At the r2SCAN+D3(BJ)-ATM level, LiYCl4 [C2/m, No. 12] shows a volume of the unit cell of 301.1 Å³ and a number of atoms in the cell of 12.
According to r2SCAN, LaIrInSnGe [P4/nmm, No. 129] has a volume of the unit cell (Z = 2) of 234.6 Å³ and a volume per atom of 23.46 Å³.
According to r2SCAN+rVV10, ZnMn3Te4 [I-42m, No. 121] has a volume of the unit cell of 456.3 Å³ and a number of formula units Z of 2.
At the AM05 level, Ba5Ga [P4/mmm, No. 123] shows a volume of the unit cell (Z = 1) of 303.3 Å³ and a volume per atom of 50.55 Å³.
At the r2SCAN level, CaZnGe [P63/mmc] shows a volume of the unit cell (6 atoms) of 129.7 Å³.
At the LAK level, RuO2 [P42/mnm] shows a volume of the unit cell of 65.01 Å³, a number of atoms in the cell of 6 and a volume per atom of 10.84 Å³.
According to r2SCAN, Y2NiSi2 [C2/m] has a volume of the unit cell (Z = 4) of 378.0 Å³.
According to PET-OMAD-S (machine-learned potential), Ti2IrPtGe2 [P-4m2, No. 115] has a volume of the unit cell of 103.2 Å³ and a number of atoms in the cell of 6.
According to r2SCAN, AcPt2In [P63/mmc, No. 194] has a volume of the unit cell of 190.0 Å³, a number of atoms in the cell of 8 and a volume per atom of 23.75 Å³.
At the r2SCAN level, TaPt2B [P-1, No. 2] shows a volume of the unit cell of 849.9 Å³ and a number of formula units Z of 16.
At the PET-OMat-S (machine-learned potential) level, Fe4Co2PdNi [Amm2] shows a volume of the unit cell of 194.0 Å³ and a number of formula units Z of 2.
According to r2SCAN+U, Pu2O2Cl5 [Cmmm] has a volume of the unit cell of 482.4 Å³ and a number of formula units Z of 2.
According to r2SCAN+rVV10, CsHfIO6 [P4122, No. 91] has a volume of the unit cell of 570.6 Å³, a number of formula units Z of 4 and a volume per atom of 15.85 Å³.
According to r2SCAN+rVV10, LaCu2Sb2 [Cmcm, No. 63] has a volume of the unit cell (Z = 4) of 441.8 Å³.
At the r2SCAN+rVV10 level, V5O4(PO4)2 [P-1, No. 2] shows a volume of the unit cell (19 atoms) of 192.5 Å³.
According to optB88-vdW, Bi2HgTe4 [R-3m, No. 166] has a volume of the unit cell (hexagonal axes, Z = 3) of 705.2 Å³ and a volume per atom of 33.58 Å³.
According to PBEsol, rutile iridium(IV) oxide has a volume of the unit cell of 63.06 Å³ and a number of formula units Z of 2.
At the rev-vdW-DF2 level, MoPt2Se5Te [Cm, No. 8] shows a volume of the unit cell of 412.8 Å³ and a number of formula units Z of 2.
According to LDA, YScInAl [P4mm, No. 99] has a volume of the unit cell of 85.53 Å³ and a number of formula units Z of 1.
At the HSE06 level, Pb2SiGe3 [P3m1, No. 156] shows a volume of the unit cell of 168.1 Å³ and a number of formula units Z of 1.
According to vdW-DF-cx, K2CrCl2Br2 [I4/mmm] has a volume of the unit cell of 393.3 Å³ and a number of atoms in the cell of 14.
According to PET-OMAD-S (machine-learned potential), Ga2BPAs2 [Imm2, No. 44] has a volume of the unit cell of 219.9 Å³, a number of formula units Z of 2 and a volume per atom of 18.33 Å³.
At the PET-OMat-S+D3(BJ) (machine-learned potential) level, InGaAlN3 [P21, No. 4] shows a volume of the unit cell of 147.8 Å³ and a number of atoms in the cell of 12.
According to r2SCAN, MgCd5Ga2 [Amm2] has a volume of the unit cell (16 atoms) of 332.7 Å³ and a volume per atom of 20.80 Å³.